r2SCAN+rVV10 run on K2UO2Br4 (C2/m) finished: quadrupole coupling size (Br) = 93.1 MHz, highest NQR line (Br) = 49.7 MHz
r2SCAN run on TlGe3TaO9 (P-6c2), at 300 K finished: lattice thermal conductivity = 0.92 W/(m K), isotopically pure lattice thermal conductivity = 0.93 W/(m K), lattice thermal conductivity in 100 nm grains = 0.90 W/(m K), lattice thermal diffusivity = 0.47 mm²/s, isochoric heat capacity = 1.96 MJ/(m³ K)
r2SCAN run on Ba4Zn3Si5 (P-6m2) finished: unscreened plasma energy of free electrons = 3.23 eV, least unscreened plasma energy over polarisations = 0.41 eV, lowest plasmon = 10.95 eV, sunlight absorbed by an opaque piece = 56 %, daylight through a 10 nm film = 42 %, width of hyperbolic range = 0.33 eV
HSE06 run on BaLa2PtO5 (P4/mbm) finished: computed band gap = 3.66 eV
r2SCAN run on K3CaV2O8 (C2/m) finished: mean electron mass = 27.00 m_e
r2SCAN run on K3MnCrO8 (R3m) finished: field gradient Vzz (Mn) = -0.38 ×10²¹ V/m², field gradient's asymmetry (Mn) = 0.00, quadrupole coupling size (Mn) = 3.04 MHz, highest NQR line (Mn) = 0.912 MHz, field gradient Vzz (Cr) = -0.94 ×10²¹ V/m², field gradient's asymmetry (Cr) = 0.00
r2SCAN run on CdGaAsS (R3m) finished: energy above hull = 12 meV/atom, cohesive energy = 3.05 eV/atom, density = 5.02 g/cm³
r2SCAN, against HSE06's band edges run on In3GaO6 (R-3), interstitial Cl finished: defect's donor level, below the conduction-band bottom = 0.83 eV, defect's deepest level, from the nearer band edge = 0.83 eV